Calculated properties

formula; space group; case; method; remark; E_f [eV/atom]; expt.
Sr2TlInBr5Cl; P1; -; LDA; doubtful: it includes the strain energy of another functional's geometry; -1.79; -
Ti3Ir2Cu2Al; Pmm2; -; r2SCAN; doubtful: it includes the strain energy of another functional's geometry; -0.43; -
SF4; P2/c; -; r²SCAN+rVV10; -; -1.76; -
VRuRhPt intermetallic; Pmmm; -; LDA; doubtful: it includes the strain energy of another functional's geometry; -0.37; -
VFeNi6 intermetallic; P4/mmm; -; r2SCAN; -; -0.15; -
BaMgZn2In2 intermetallic; P-3m1; -; r2SCAN; -; -0.32; -
MnFeCo3Ni3 intermetallic; C2/m; -; HSE06; doubtful: it includes the strain energy of another functional's geometry; -0.14; -
antiperovskite Co3GaN; -; -; r2SCAN; -; -0.08; -
LiMgAgTe2; I-4m2; -; PET-OMat-S (machine-learned potential); -; -0.54; -
manganese protactinium fluoride (MnPaF6); R-3; -; r²SCAN+U; -; -3.67; -
palladium bismuth selenide (Pd5BiSe2); I4/mmm; -; r2SCAN; -; -0.28; -
NaLaO2; R-3m; -; r2SCAN; -; -2.82; -
Ti4SeTe7; P3m1; -; r²SCAN+rVV10; -; -0.78; -
In0.489Al0.511As; F-43m; random alloy; r²SCAN+rVV10; -; -0.48; -
ScTiCo4Al2 intermetallic; P4/mmm; -; r2SCAN; -; -0.52; -
Sr2CaNAs; Imma; -; r2SCAN; -; -1.16; -
calcium nickel platinum antimonide (Ca2NiPt4Sb3); P-4m2; -; r2SCAN; -; -0.69; -
magnesium silver antimonide (MgAgSb); Pnma; -; r2SCAN; -; -0.24; -
bismuth arsenide (BiAs); R3m; -; r²SCAN+D4; -; -0.04; -
AuScTe2; I-42d; -; AM05; -; -0.53; -
strontium scandium indium telluride (Sr2ScInTe4); P2/m; -; PBEsol; -; -1.19; -
niobium arsenide (NbAs2); C2/m; input structure in space group C2/m; r2SCAN; -; -0.62; -
In2S3; R-3m; -; HSE06+D3; -; -0.69; In2S3 (I41/amd): formation enthalpy = -356 kJ/mol
RhPd5; P4/mmm; -; r²SCAN+rVV10; -; 0.03; -